Hf2NiGe (P21/m, No. 11)
functional: r2SCAN
V_zz(Ni): -2.05 ×10²¹ V/m²
asymmetry parameter η of the Ni EFG tensor: 0.45
Ni quadrupolar coupling magnitude: 8.05 MHz
max. NQR freq. (Ni): 4.16 MHz
V_zz(Ge): -1.92 ×10²¹ V/m²
asymmetry parameter η of the Ge EFG tensor: 0.23

Sr2HgBiP (P21/m, No. 11)
functional: r2SCAN+rVV10
V_zz(Bi): -39.4 ×10²¹ V/m²
asymmetry parameter η of the Bi EFG tensor: 0.38
Bi quadrupolar coupling magnitude: 402 MHz
max. NQR freq. (Bi): 66.3 MHz
V_zz(P): 7.43 ×10²¹ V/m²
asymmetry parameter η of the P EFG tensor: 0.29

LaRh2O6 (P-31m)
functional: r2SCAN
V_zz(La): -7.04 ×10²¹ V/m²
asymmetry parameter η of the La EFG tensor: 0.00
La quadrupolar coupling magnitude: 35.0 MHz
max. NQR freq. (La): 7.51 MHz
V_zz(Rh): 0.99 ×10²¹ V/m²
asymmetry parameter η of the Rh EFG tensor: 0.00

ZnCrTiS4 (Imma, No. 74)
functional: r2SCAN
V_zz(Zn): 0.54 ×10²¹ V/m²
asymmetry parameter η of the Zn EFG tensor: 0.41
Zn quadrupolar coupling magnitude: 1.59 MHz
max. NQR freq. (Zn): 0.462 MHz
V_zz(Cr): -0.52 ×10²¹ V/m²
asymmetry parameter η of the Cr EFG tensor: 0.47

PdSBr3 (C2/c, No. 15)
functional: r2SCAN+rVV10
V_zz(S): -15.5 ×10²¹ V/m²
asymmetry parameter η of the S EFG tensor: 0.64
S quadrupolar coupling magnitude: 26.0 MHz
max. NQR freq. (S): 13.9 MHz

C4H8F2O6Pb2S2 (C2/c, No. 15)
functional: r2SCAN+rVV10
V_zz(F): -1.20 ×10²¹ V/m²
asymmetry parameter η of the F EFG tensor: 0.84

CoNi2Pt9 (P4/mmm)
functional: r2SCAN
V_zz(Co): -1.17 ×10²¹ V/m²
asymmetry parameter η of the Co EFG tensor: 0.00
Co quadrupolar coupling magnitude: 11.9 MHz
max. NQR freq. (Co): 2.55 MHz

La4RuCu3 (P4/mmm, No. 123)
functional: r2SCAN
V_zz(Ru): 1.59 ×10²¹ V/m²
asymmetry parameter η of the Ru EFG tensor: 0.00
Ru quadrupolar coupling magnitude: 17.7 MHz
max. NQR freq. (Ru): 5.31 MHz

Ca2SBr2 (R-3m, No. 166)
functional: r2SCAN+rVV10
V_zz(Ca): 0.30 ×10²¹ V/m²
asymmetry parameter η of the Ca EFG tensor: 0.00
Ca quadrupolar coupling magnitude: 0.296 MHz
max. NQR freq. (Ca): 0.064 MHz
V_zz(S): -0.94 ×10²¹ V/m²
asymmetry parameter η of the S EFG tensor: 0.00

K2LiBiCl6 (P21/c, No. 14)
functional: r2SCAN+rVV10
V_zz(K): -0.71 ×10²¹ V/m²
asymmetry parameter η of the K EFG tensor: 0.23
K quadrupolar coupling magnitude: 1.04 MHz
max. NQR freq. (K): 0.522 MHz
V_zz(Li): -0.02 ×10²¹ V/m²
asymmetry parameter η of the Li EFG tensor: 0.67

Sc3HfZr4N8 (R-3m, No. 166)
functional: r2SCAN
V_zz(Sc): 0.24 ×10²¹ V/m²
asymmetry parameter η of the Sc EFG tensor: 0.11
Sc quadrupolar coupling magnitude: 1.25 MHz
max. NQR freq. (Sc): 0.268 MHz
V_zz(Hf): 1.59 ×10²¹ V/m²
asymmetry parameter η of the Hf EFG tensor: 0.00

Sr2MnRh3Sb4 (P-4m2, No. 115)
functional: r2SCAN
V_zz(Sr): 1.18 ×10²¹ V/m²
asymmetry parameter η of the Sr EFG tensor: 0.90
Sr quadrupolar coupling magnitude: 8.72 MHz
max. NQR freq. (Sr): 1.35 MHz
V_zz(Mn): 1.40 ×10²¹ V/m²
asymmetry parameter η of the Mn EFG tensor: 0.00